Compound & Space group & Method & Result \\
\hline
triclinic Cr$_8$O$_{21}$ & #2 & r2SCAN+U & elastic constant C$_{11}$ 69.1 GPa; elastic constant C$_{12}$ 21.1 GPa; elastic constant C$_{13}$ 18.6 GPa; elastic constant C$_{22}$ 118 GPa; elastic constant C$_{23}$ 6.9 GPa; elastic constant C$_{33}$ 30.8 GPa \\
hexagonal Y$_2$Cu$_2$S & #187 & PBEsol & density of states within about 0.2 eV of the Fermi energy 0.597 states/eV per atom \\